Calculated properties

LiAgTiO3 in C2/m, monoclinic was studied in HSE06, where its optical dielectric constant equals 5.25, its frequency of the lowest-lying optic mode at the zone centre equals 30 cm⁻¹ and its highest Γ-point phonon frequency including LO–TO splitting equals 760 cm⁻¹.
ordered Mg0.5Zn0.5Pd in Fm-3m, cubic was studied in r²SCAN+SOC, where its volume equals 15 Å³/atom.
Within r2SCAN, the V_O^{×} defect in KNa11BiNb3O16 in Cm, monoclinic (O-rich) is found to have a formation energy E_f of 2.1 eV.
Within HSE06, the Nb_Al defect in Al50N50 glass (remark: this method missed its lab check in oxides; a learned potential made the glass) is found to have a standard deviation over sites of the vertical charge transition level above the VBM, charge +2 to +1 of 0.46 eV, a standard deviation over sites of the vertical charge transition level above the VBM, charge +1 to +2 of 0.19 eV, a standard deviation over sites of the vertical charge transition level above the VBM, charge +1 to 0 of 0.19 eV, a standard deviation over sites of the vertical charge transition level above the VBM, charge 0 to +1 of 0.12 eV and a standard deviation over sites of the vertical charge transition level above the VBM, charge -1 to 0 of 0.39 eV.
Within r2SCAN, Ruddlesden–Popper antiperovskite Li7O2Br3 is found to have a calculated minimum direct band gap of 5.61 eV.
The H_i^{×} defect in RbAgSiF6 in P312, trigonal (27-atom cell) was studied in r2SCAN, where its maximum host-atom displacement Δr_max equals 0.968 Å.
Within r²SCAN+rVV10, 35.2ZnO·31.8SnO2·13.6In2O3·19.3SiO2 glass (remark: a learned potential made the glass) is found to have a mass density of 5.653 g/cm^3, a tensile modulus of 105.998 GPa, an average cation CN of 4.991, a mean bond distance of 2.011 Å and a ΔEf of -1.956 eV atom⁻¹.
Cs4CaPb3F12 in Im-3m, cubic was studied in r²SCAN shifted to the HSE06 gap + spin-orbit coupling, where its static refractive index n(0) equals 1.67, its optical dielectric constant equals 2.78, its 589 nm refractive index equals 1.70, its Abbe number equals 25, its direct-transition absorption onset at α = 1 × 10⁴ cm⁻¹ equals 3.65 eV and its calculated energy difference ΔE (absorption onset minus band gap) equals 0.06 eV.
Within r2SCAN, MgPd4Sb in Cmmm, orthorhombic is found to have a bulk modulus B0 of 140 GPa.
Within r2SCAN, Ca2MoO5 in C2 is found to have a max. thickness-shear k² of 5.3 %, a highest transverse thin-film piezoelectric coefficient e31,f of 0.57 C/m2 and a maximum harvesting FOM (e31,f)²/(ε_0ε_r) of 5.1 GPa.
Ta2Se5 in C2/c, monoclinic was studied in PBEsol, where its volume equals 23 Å³/atom.
La4N2Te3 in C2/c, monoclinic was studied in r2SCAN, where its enthalpy of formation equals -1.9 eV atom⁻¹.
SbO(AsO4) in P2_1/c, monoclinic was studied in r²SCAN+rVV10, where its CB to CB+1 separation ΔE at the CBM k-point equals 2.10 eV, its smallest separation ΔE_min to the next band for near-edge hole states equals 0.00 eV, its hole effective mass in the lightest direction equals 4.76 m₀, its maximum eigenvalue of the hole effective-mass tensor equals 19.97 m₀, its magnitude of the exchange splitting of the valence band edge equals 0.00 eV and its splitting between the top two valence bands at the VBM equals 0.08 eV.
GeSb4Se7 in P-3m1 was studied in r²SCAN+rVV10, where its electron DOS effective mass equals 0.17 m₀, its conduction-band effective DOS at 300 K equals 1.8e+18 cm^-3, its energy separation between the two lowest conduction bands equals 0.11 eV, its valence-band hole effective mass equals 0.24 m₀, its hole density-of-states effective mass equals 0.21 m₀ and its effective density of states at the valence band edge at 300 K equals 2.5e+18 cm^-3.
MgFeRh2 in P4/mmm was studied in r2SCAN, where its DOS(EF) equals 0.33 per eV per atom.
SnGe2Se6 in C2/c was studied in r²SCAN+rVV10, where its shortest Ge–Se bond length equals 2.35 Å and its shortest Sn–Se bond length equals 2.54 Å.
Within MS-B86bl, the Ba3SnCl2 (100) surface in Immm, orthorhombic (9.5 Å film) is found to have a mean density of states in a window of roughly ±0.2 eV centred on EF of 0.163 states/eV per atom.
AuInS2 in P63/mmc (at 600 K) was studied in r2SCAN, where its median mean free path (MFP) of heat-conducting phonons equals 29 nm, its κ-weighted median phonon speed equals 2.1 km s⁻¹ and its median relaxation time τ of the heat carriers equals 14 ps.
Holes in AlPS4 in P222 was studied in r²SCAN + spin-orbit coupling, where its S (900 K, doping 1e+18 cm⁻³) equals 712 μV/K, its S (900 K, doping 1e+19 cm⁻³) equals 514 μV/K, its S (900 K, doping 1e+20 cm⁻³) equals 317 μV/K and its S (900 K, doping 1e+21 cm⁻³) equals 131 μV/K.
Within PET-OMat-S (machine-learned potential), Ca10CuAg in I4/mmm, tetragonal (+2.4% biaxial strain in the (110) plane, other dimensions held) is found to have a strain energy Es of 5.869 meV/atom and a mean in-plane stress σ∥ (positive = tensile) of 1.053 GPa.
Within r2SCAN, Ti5CuSb3 in P6_3/mcm, hexagonal is found to have a 298 K rms displacement ⟨u_c²⟩^(1/2) of titanium atoms of 0.074 Å, a Ti RMS displacement ⊥ c at 298 K of 0.074 Å, a 298 K rms displacement ⟨u_c²⟩^(1/2) of copper atoms of 0.100 Å, a Cu RMS displacement ⊥ c at 298 K of 0.087 Å, a 298 K rms displacement ⟨u_c²⟩^(1/2) of antimony atoms of 0.071 Å and a Sb RMS displacement ⊥ c at 298 K of 0.068 Å.
Within r²SCAN + spin-orbit coupling, BaZnTeO5 in C2/c is found to have a r2SCAN+SOC band gap of 2.20 eV.
Within r2SCAN, Hf3Co2Ir in P4/mmm is found to have a σ_abs/V for a small spherical nanoparticle in water at λ = 400–700 nm of 11 μm²/μm³ and a σ_abs/V for a small spherical nanoparticle in water at λ = 700–1350 nm of 8.0 μm²/μm³.
Ca2Cu3Ga in Cm, monoclinic was studied in BEEF-vdW, where its volume equals 20 Å³/atom.
Within HSE06, LiScSn3O8 in P6_3mc, hexagonal is found to have a calculated minimum direct band gap of 4.47 eV, a ρ of 5.56 g/cm^3 and an energy above the lowest-energy combination of other phases of 42 meV/atom.
CaMg2P2 in P-3m1, trigonal was studied in HSE06, where its calculated minimum direct band gap equals 3.19 eV and its calculated band gap including spin-orbit coupling equals 2.09 eV.
FrCsMnF5 in Pmmm, orthorhombic (on the lattice of FrRbMnF5) was studied in HSE06 (remark: doubtful), where its electron band mass equals 6.26 m₀.
Within r2SCAN, the Mn_Zr defect in m-ZrO2 (1 in 8) is found to have a cell spin magnetic moment of 3 μ_B and a highest spin magnetic moment among all atomic sites of 2.651 μ_B.
Within HSE06, the Al_Zn defect in ordered Cd0.2Zn0.8Te0.8Se0.2 in Imm2, orthorhombic (site 4d at 0 0.4 0.03) is found to have an ε(+/0) − Ev of 2.01 eV and an Ec − ε(+/0) of 0.02 eV.
Within a learned potential, quasi-harmonic to first order, on a structure that the potential relaxed and DFT didn't, ordered Ta0.5Nb0.5N in P-6m2, hexagonal is found to have a MLIP-predicted CLTE at T = 300 K, averaged over the three axes of 4.2 ppm/°C, an average linear CTE (300–1000 K, MLIP) of 5.3 ppm/°C, a Grüneisen parameter γ at 300 K (MLIP) of 1.52, a thermal pressure coefficient at 300 K from a machine-learning potential of 4.31 MPa/K, an αa(300 K) from a machine-learned interatomic potential of 4.5 ppm/°C and a linear thermal expansivity parallel to b at T = 300 K (machine-learned force field) of 4.5 ppm/°C.
Within r²SCAN+rVV10, P4/nmm ZrS(001) on R-3m RbSmSe2(11-20) (remark: this method failed a lab check: work of separation) is found to have an ideal work of separation (W_sep) of 0.471 J/m^2.
Within r2SCAN, Co2HfSi2 in I4/mmm, tetragonal (+1.2% shear strain between [100] and [001]) is found to have an average nearest-neighbor distance ⟨dNN⟩ of 2.340 Å, a distance from hafnium to the closest atom in its first coordination shell of 2.850 Å and a longest Hf–neighbour distance in the first coordination sphere of 3.041 Å.